First-principles data

Calculations on InSb(110) [F4̄3m] with a Ta(110) [Im3̄m] overlayer with r2SCAN+rVV10 with HSE06 band edges (remark: this method failed a lab check: a barrier's change between two metals on one substrate) yield an electron barrier of -0.49 eV and a hole barrier of 0.58 eV. With r2SCAN+rVV10 with HSE06 band edges, we obtain for Ca₂Si(001) [Pnma] with a NbIr₃(100) [Pm3̄m] overlayer (remark: this method failed a lab check: a barrier's change between two metals on one substrate) an electron barrier of 0.70 eV and a hole barrier of -0.03 eV. With DFT-r2SCAN, we obtain for NiSi(100)/Si(111) interface with C substituted for Si (1.3 × 10¹⁴ atoms per square centimeter) (remark: another sort of site lies lower; an idealized interface; this method failed its lab check) an electron barrier of 0.37 eV and a hole barrier of 0.40 eV. With r2SCAN with HSE06 band edges, we obtain for the Si(111)/Ta₅As₄ interface (remark: this method failed its lab check) an electron barrier of 0.46 eV and a hole barrier of 0.66 eV.